{"formula": "CuCoSiS4", "sg": "Imma", "xc": "r2SCAN shifted to the HSE06 gap", "refractive index at 589 nm (along a)": 4.20, "refractive index at 589 nm (along b)": 4.21, "refractive index at 589 nm (along c)": 3.97}
{"formula": "Rb3NdAc2S6", "sg": "C2/m", "xc": "r2SCAN+rVV10 shifted to the HSE06 gap", "refractive index at 589 nm (perpendicular to the ab plane)": 2.10, "refractive index at 589 nm (along b)": 2.22, "refractive index at 589 nm (along a)": 2.22}
{"formula": "Rb2Sn2O3", "sg": "R-3m", "xc": "r2SCAN shifted to the HSE06 gap", "refractive index at 589 nm (across c)": 2.39, "refractive index at 589 nm (along c)": 2.14}
{"formula": "KPbPuCl6", "sg": "P42nm", "xc": "r2SCAN+rVV10 shifted to the HSE06 gap", "refractive index at 589 nm (across c)": 1.71, "refractive index at 589 nm (along c)": 1.74}
{"formula": "BaCaPb", "sg": "Pnma", "xc": "r2SCAN shifted to the HSE06 gap", "refractive index at 589 nm (along a)": 3.44, "refractive index at 589 nm (along b)": 3.64, "refractive index at 589 nm (along c)": 4.22}
{"formula": "CdIn4P4S", "sg": "R3m", "xc": "r2SCAN+rVV10 shifted to the HSE06 gap", "refractive index at 589 nm (across c)": 3.24, "refractive index at 589 nm (along c)": 3.23}
{"formula": "Na2MgHfO4", "sg": "P2/m", "xc": "r2SCAN shifted to the HSE06 gap", "refractive index at 589 nm (at 38° from c)": 1.75, "refractive index at 589 nm (along b)": 1.82, "refractive index at 589 nm (at 20° from a)": 1.84}
{"formula": "CuZnAs2O7", "sg": "P21/c", "xc": "r2SCAN shifted to the HSE06 gap", "refractive index at 589 nm (at 44° from c)": 1.74, "refractive index at 589 nm (at 21° from a)": 1.85, "refractive index at 589 nm (along b)": 1.87}